According to r2SCAN+U, orthorhombic Al3 Ce1 Eu1 O7 (space group Cmm2, #35) has a mean Bader basin volume (Ce) of 18.3 Å³, a mean Bader basin volume (Eu) of 18.4 Å³, a mean Bader basin volume (Al) of 3.5 Å³ and a mean Bader basin volume (O) of 16.3 Å³.

According to r²SCAN, triclinic Lu1 Na1 P2 S6 (space group P-1, #2) has a distance to the next valence band of 0.15 eV.

According to HSE06 + spin-orbit coupling, monoclinic ordered CdSnSb1.5P0.5 (space group C2, #5) has a undoped Seebeck coefficient (300 K) of -341 μV/K, a undoped Seebeck coefficient (600 K) of -175 μV/K and a undoped Seebeck coefficient (900 K) of -125 μV/K.

According to HSE, Mn on Ga's site next to interstitial F in wurtzite GaN (space group P63mc) (remark: Mn_Ga–F_i can rearrange into a lower defect; F_i can rearrange into a lower defect) has a binding energy (positive if they attract) (Mn_Ga(+1) + F_i(+1) → Mn_Ga–F_i(+2)) of 0.51 eV, a binding energy (positive if they attract) (Mn_Ga(+1) + F_i(0) → Mn_Ga–F_i(+1)) of 1.15 eV, a binding energy (positive if they attract) (Mn_Ga(+1) + F_i(-1) → Mn_Ga–F_i(0)) of 1.34 eV, a binding energy (positive if they attract) (Mn_Ga(0) + F_i(-1) → Mn_Ga–F_i(-1)) of 1.12 eV and a binding energy (positive if they attract) (Mn_Ga(-1) + F_i(-1) → Mn_Ga–F_i(-2)) of -0.26 eV.

According to r²SCAN, BaPdGa (space group Pbcm) has a states at the Fermi level of 0.39 per eV per atom.

According to r²SCAN, LaSiF7 (space group P21/c) (at 300 K) has a lattice thermal conductivity of 1.7 W/(m K), an isotopically pure lattice thermal conductivity of 1.7 W/(m K), a lattice thermal conductivity in 100 nm grains of 1.4 W/(m K), a lattice thermal diffusivity of 0.70 mm²/s, an isochoric heat capacity of 2.39 MJ/(m³ K) and a heat capacity weighted anharmonic linewidth percent of frequency of 3.8.

According to r2SCAN+U, monoclinic F6 Tl3 W1 (space group C2/m, #12) has an electron mass (at 2° from the normal to the bc plane) of 0.49 m_e, an electron mass (along b) of 0.58 m_e and an electron mass (at 2° from c) of 0.80 m_e.

At the r²SCAN level, zavaritskite (BiOF) (space group P4/nmm, #129) shows a mean electron effective mass of 0.53 m_e.

At the r2SCAN+U and HSE06 level, NaCrW2O8 (space group P2/c) shows a static dielectric constant of 12.6.

According to r2SCAN+rVV10, LiH5C3O4 (space group P21/c) has a shear modulus of 8 GPa and a Young's modulus of 22 GPa.

At the r2SCAN+rVV10 level, LaYSb (space group P4/nmm) shows an interband ε2 (3 eV) of 11 and an interband ε2 (5 eV) of 6.2.

According to optB88-vdW, titanium at the yttrium position (Ti_Y) (17-fold site) in tetragonal Si3 Y1 (space group I4/mmm, #139) (substituted fraction x = 1/8) has a density of states within about 0.4 eV of the Fermi level of 0.415 states/eV per atom.